Simulation summary

1. Ag5 Y1 (C2/m): DFT (r2SCAN) colour parameter L* 82, colour parameter a* 0.00, yellowness (b*) 13, C* 13
2. Cu1 Rh2 Zr1 (P4/mmm): DFT (PBEsol) density of states within about 0.2 eV of the Fermi energy 0.859 states/eV per atom, mean Fermi speed 2.988 10⁵ m/s, modulus of rigidity (Hill average) 90.49 GPa, polycrystalline Young's modulus (Hill) 237.0 GPa, second-order elastic constant C11 293.4 GPa, second-order elastic constant C12 150.7 GPa
3. Cr2 Ho1 K1 O8 (P-3m1): DFT (r2SCAN) conduction-band effective mass 2.50 m_e
4. pyrite-type GeN2, Sn at the Ge position, 1 of 8 replaced: DFT (r2SCAN) a 4.738 angstrom, average distance from the dopant site to its 6 nearest neighbors 2.128 angstrom, lattice volume change on a per-atom basis 3.557 %
5. As1 Ga1 S1 Zn1 (R3m): r2SCAN+rVV10 lattice contribution to the thermal conductivity at 300 K, maximized over direction (Boltzmann equation, r2SCAN functional) 22.80 W m⁻¹ K⁻¹
6. Br6 Na1 W1 (C2/c): r2SCAN+U+rVV10 average Bader charge of Na 0.90 e, average Bader charge of W 2.01 e, average Bader charge of Br -0.48 e
7. Mn1 Se4 Tl3 (I-43m): r2SCAN+rVV10 modulus of the Mn atomic spin moment with SO coupling 2.60 μ_B, net μ_spin (SOC) 2.00 μB per formula unit
8. S1 Sc1 Zr1 (P4/nmm), In at the Sc position, 1 of 8 replaced: r2SCAN+SOC density of states within about 0.4 eV of the Fermi energy 0.706 states/eV per atom
9. C12H38CuN16O12 (P-1): r2SCAN+rVV10 number of electrons in occupied 2p states per N atom 3.7, nitrogen 2p band centre (filled states only, valence band top at zero) -5.72 eV, number of electrons in occupied 1s states per H atom 0.5, hydrogen 1s band centre (filled states only, valence band top at zero) -7.28 eV
10. Au1 Ba1 La1 S2 Se1 (Cmcm), missing Se atom: DD-RSH-CAM (remark: further charges may be stable) E(2+/0) - E_VBM 0.91 eV, E_CBM - E(2+/0) 1.80 eV, E(0/2-) - E_VBM 2.63 eV, E_CBM - E(0/2-) 0.08 eV
11. GeO2 (germanium dioxide) (C2/c): DFT (r2SCAN) avg. Bader vol. (Ge) 7.6 Å³, avg. Bader vol. (O) 15.9 Å³
12. Ba1 Ga5 Pd1 Pt1 (Imm2): DFT (r2SCAN) E_f -0.6 eV atom⁻¹
13. Co1 Hf1 Zr1 (Ima2): DFT (r2SCAN) largest sphere-integrated spin magnetic moment 0.80 μ_B, energy difference E_non-AM − EAM between the most stable non-altermagnetic and altermagnetic orders -22 meV per magnetic atom
14. Ce2 Ge4 O16 Pb1 Th1(010) surface (P1): DFT (r2SCAN) adsorption energy of atomic hydrogen on a surface anion -2.07 eV
15. Ce1 O8 Sr6 (Fm-3m): DFT (r2SCAN) minimum cerium–oxygen bond distance d_min 2.26 angstrom, minimum strontium–oxygen bond distance d_min 2.57 angstrom
16. olivine MgFeSiO4: hybrid DFT (HSE06) magnitude of the largest Fe magnetic moment within atomic spheres 3.47 μ_B
17. Im-3 CoSb3 (110)/F-43m GaN (110) heterojunction: r2SCAN+rVV10 with HSE06 band edges barrier height for holes going from CoSb3 to GaN 1.93 eV
18. Se incorporated on the N sublattice at the In0.25Ga0.75N-on-GaN(0001) interface, 2.85×10¹⁴/cm²: hybrid DFT (HSE06) bulk-to-interface segregation energy ΔE_seg (GaN bulk reference) -0.49 eV, bulk-to-interface segregation energy ΔE_seg (In0.25Ga0.75N bulk reference) -0.13 eV, impurity transfer energy from bulk GaN to bulk In0.25Ga0.75N -0.36 eV
19. C5H12Cl2N4OZn (P-1), P = 3 GPa: optB88-vdW+U harmonic mean of the directional hole effective masses 4.103 m_e
20. Pt1 Se1 Te1(010) surface (C2/m), t_film = 6.0 Å: hybrid DFT (HSE06) workfunction 5.4 eV
21. Cd4 Hg1 S1 Te4 (R3m), under biaxial strain of +1.6% in the (0001) plane: hybrid DFT (HSE06) calculated VBM–CBM gap 0.8 eV
22. Al1 In2 Y3 (P4/mmm): DFT (PBEsol) minimum optical phonon frequency ω_min at the Γ point (imaginary modes negative) 69.36 cm⁻¹
23. MnNi5Rh2 (Pbam): DFT (r2SCAN) magnetic polarization J 1.10 T, degree of spin polarisation at the Fermi energy -51 %
24. O8 Pb2 Te1 U1 (P21/c): DFT (r2SCAN) square root of the a-axis mean-square displacement of Te at 298 K 0.071 angstrom, rms displacement u_rms of Te along [010] at T = 298 K 0.063 angstrom, rms displacement of Te along c at 298 K 0.064 angstrom, square root of the a-axis mean-square displacement of O at 298 K 0.095 angstrom, rms displacement u_rms of O along [010] at T = 298 K 0.098 angstrom, rms displacement of O along c at 298 K 0.100 angstrom
25. F7 Np1 Rb2 (C2/c): r2SCAN+U E above hull 0.0 meV atom⁻¹, ρ_calc 5.53 g/cc
26. Ge8 Yb3 (P-1): DFT (r2SCAN) colour parameter L* 75, colour parameter a* 1, yellowness (b*) -2, C* 2
27. Fe2MnAl (I4mm), (101) surface, ending in half a plane of Fe over Mn: DFT (r2SCAN) workfunction 3.9 eV
28. Hf1 In1 V4 (F-43m): DFT (r2SCAN) atomic volume 16 A^3/atom
29. CdPSe3/WS2 vdW heterojunction: r2SCAN+rVV10 with HSE06 band edges (remark: this method failed a lab check: barrier for holes) barrier height for holes going from WS2 to CdPSe3 0.384 eV
30. Ag3 Ga1 Sc4 (P4/mmm): DFT (r2SCAN) bare intraband plasma frequency ħω_p 4.05 eV, smallest principal value of unscreened ħω_p 3.21 eV, lowest plasmon energy ħω_pl 11.85 eV, −ε1/ε2 at 633 nm 0.27, solar absorptance at zero transmittance 44 %, T_lum (film thickness 10 nm) 40 %
31. Ga1 K1 Se2 (I4/mcm): PET-MAD-S 1.6 (machine-learned potential) minimum optical phonon frequency ω_min at the Γ point (imaginary modes negative) 80.44 cm⁻¹
32. As4 Fe1(110) surface (C2/m), t_film = 10.5 Å: DFT (PBEsol) workfunction 4.8 eV